{"formula": "Ge2MnNiTi2", "sg": "No. 31", "case": "double counting: fixed, bands: pbesol, kelvin: 600", "xc": "PBEsol+DMFT at 600 K with a fixed double counting", "magnetic-ion character at the poorer band edge in DMFT, set to 0 if gapless or if a wide band determines the gap [%]": 0.00}